Simulation summary

According to r2SCAN, a single copper impurity atom in W₅Si₃ in P4/nmm has a heat of solution of Cu of 0.75 eV, a heat of solution of Cu at saturation of 0.75 eV and a change of volume by one atom of Cu of -0.4 Å³.
According to r2SCAN, a single copper impurity atom in Mo₃N₂ in R3̄m has a heat of solution of Cu of 1.22 eV, a heat of solution of Cu at saturation of 1.22 eV, a change of volume by one atom of Cu of -2.2 Å³ and an excess of the heat at saturation over that from the element of 0.00 eV.